crystal & space group & functional & result \\
\hline
ThRh$_{3}$ & Pm$\bar{3}$m & r2SCAN+rVV10 & unit cell volume 68.24 Å³; number of atoms in the cell 4 \\
hexagonal VB$_{2}$ & - & DFT-r2SCAN & unit cell volume 23.37 Å³; number of atoms in the cell 3 \\
Be2SeS & P-4m2 & DFT (LDA) & unit cell volume 60.49 Å³; number of formula units Z 1 \\
Mo$_{2}$CSi & P$\bar{6}$m2 & DFT-PBE & unit cell volume 50.29 Å³; number of formula units Z 1; volume per atom 12.57 Å³ \\